First-principles data

At the DFT-r2SCAN level, CoGaAl2 [Cmcm] shows an unsigned quadrupole coupling constant (QCC) of Ga of 36.0 MHz, a highest ν_NQR(Ga) of 18.7 MHz, a V_zz(Al) of -1.40 ×10²¹ V/m², an EFG asymmetry parameter η at the Al site of 0.53, an unsigned quadrupole coupling constant (QCC) of Al of 4.98 MHz and a highest ν_NQR(Al) of 1.42 MHz.